Calculated properties

| Compound | Symmetry | Method | Result |
|---|---|---|---|
| Mg$_{12}$AlB$_{17}$O$_{39}$ | I$\bar{4}$ | r²SCAN | unit cell volume (Z = 2) 1276 Å³; volume per atom 9.250 Å³ |
| K$_{2}$H$_{4}$CoSe$_{2}$O$_{10}$ | P$\bar{1}$ | PET-OMat-S (machine-learned potential) | unit cell volume (19 atoms) 254.9 Å³ |
| VMoNi$_{8}$ | P4/m | SevenNet-0 (machine-learned potential) | unit cell volume (10 atoms) 113.5 Å³ |
| BiSeI | Pnma | PBE+D3(BJ) | unit cell volume (Z = 4) 383.4 Å³ |
| Zn$_{4}$SeS$_{3}$ | Cm | Stillinger-Weber (force field) | unit cell volume 331.9 Å³; number of formula units Z 2; volume per atom 20.75 Å³ |
| LiYBr$_{4}$ | P2/m | PET-OMAD-S+D3(BJ) (machine-learned potential) | unit cell volume (Z = 1) 160.8 Å³ |
| LiRuB | P-421m | r²SCAN | unit cell volume (Z = 4) 151.7 Å³ |
| W2ZrPd4Ge2Si2 | Immm | r²SCAN | unit cell volume (22 atoms) 340.0 Å³; volume per atom 15.45 Å³ |